With HSE06+D3, we obtain for tetragonal CdMgTe2 in I-42d a unit cell volume of 525.3 Å³ and a number of formula units Z of 4.
With PBE+D3(BJ), we obtain for hexagonal BaI2 in P-62m a unit-cell volume (Z = 3) of 367.0 Å³.
Calculations on triclinic Ag2KS3Sb in P-1 with optB86b-vdW yield a unit cell volume of 680.4 Å³ and a number of atoms in the cell of 28.
With r²SCAN, we obtain for PtGe2 in Fm-3m a unit cell volume of 217.8 Å³ and a number of formula units Z of 4.
Calculations on rock-salt ZrC in Fm-3m with r²SCAN yield a volume of the unit cell (8 atoms) of 104.6 Å³.
Calculations on tetragonal AlGePt5 in P4/mmm with LDA yield a unit cell volume (Z = 1) of 105.2 Å³.
With r²SCAN, we obtain for tetragonal B2Co4CuHf3 in P4/mbm a volume of the conventional unit cell (Z = 2) of 250.0 Å³.
With GGA-PBE, we obtain for orthorhombic BC2N in Pmm2 a unit-cell volume (Z = 1) of 23.68 Å³ and a volume per atom of 5.920 Å³.